Simulation summary

Task: estimate the PET-OMat-S+D3(BJ) (machine-learned potential) result for CsCl-type RbBr in Pm-3m.
Answer: unit-cell volume (Z = 1) 69.43 Å³

Q: What does r²SCAN give for Ni9ThY2 in R-3m?
A: The unit cell volume (hexagonal axes, Z = 3) is 515.9 Å³.

Task: estimate the MACE-MPA-0 (machine-learned potential) result for O8Ru2TaV in Imm2.
Answer: conventional cell volume (24 atoms) 266.8 Å³

Q: What does LDA give for Al2Au3 in I4/mmm?
A: The volume of the unit cell (Z = 2) is 159.4 Å³.

Task: estimate the LDA result for Pb3Sb in Pmmm.
Answer: unit cell volume 113.1 Å³ and number of formula units Z 1

Task: estimate the r²SCAN result for CaMg4Se5 in I4/m.
Answer: unit cell volume 433.2 Å³ and number of atoms in the cell 20

Task: estimate the PET-OMat-S (machine-learned potential) result for Hg4STe3 in Cm.
Answer: conventional cell volume 550.6 Å³, number of atoms in the cell 16 and volume per atom 34.41 Å³

Q: What does EAM (force field) give for MoPt4Ti in F-43m?
A: The volume of the conventional unit cell (24 atoms) is 386.1 Å³.

Task: estimate the r²SCAN result for H6Na4Os in R-3c.
Answer: cell volume V (hexagonal axes, 66 atoms) 812.5 Å³ and volume per atom 12.31 Å³

Task: estimate the HSEsol result for YAgSn2Se4 in C2/m.
Answer: unit cell volume 410.1 Å³ and number of atoms in the cell 16

Q: What does r²SCAN+rVV10 give for HKO4S in P2_1?
A: The cell volume V (Z = 2) is 186.8 Å³.

Q: What does PET-OMAD-S (machine-learned potential) give for InBN2 in R3m?
A: The cell volume V (hexagonal axes) is 125.7 Å³ and the number of formula units Z is 3.

Q: What does r²SCAN give for AcKS2 in R-3m?
A: The cell volume V (hexagonal axes) is 375.1 Å³, the number of formula units Z is 3 and the volume per atom is 31.26 Å³.

Q: What does HSE06+D3 give for Ti2Br5F in Amm2?
A: The cell volume V is 459.7 Å³ and the number of atoms in the cell is 16.

Q: What does PBEsol give for Al2BaHfO6 in Imm2?
A: The unit cell volume (20 atoms) is 215.9 Å³ and the volume per atom is 10.80 Å³.

Q: What does r²SCAN give for Cs3TiOF5 in I4mm?
A: The unit cell volume (Z = 2) is 426.0 Å³.

Q: What does RPBE give for Fe2B2O5 in P-1?
A: The unit-cell volume is 186.3 Å³ and the number of formula units Z is 2.

Q: What does HSE06 give for Ca2NiO6Pd in R3?
A: The cell volume (hexagonal axes, 30 atoms) is 354.1 Å³.

Q: What does TPSS give for NbNi2 in Immm?
A: The cell volume is 76.91 Å³ and the number of atoms in the cell is 6.

Q: What does r²SCAN+rVV10 give for LiH in P63/mmc?
A: The unit cell volume (Z = 2) is 37.12 Å³.

Task: estimate the BEEF-vdW result for HfNbSi in Ima2.
Answer: cell volume V (Z = 4) 209.2 Å³

Q: What does r²SCAN give for SrErAu2Ga2 in P-3m1?
A: The unit cell volume (Z = 1) is 136.2 Å³.

Task: estimate the LDA result for Si2GeSn in P-4m2.
Answer: unit cell volume 94.07 Å³ and number of formula units Z 1

Task: estimate the PBEsol result for Ge2NiPdPt2 in P-4m2.
Answer: cell volume 86.04 Å³ and number of atoms in the cell 6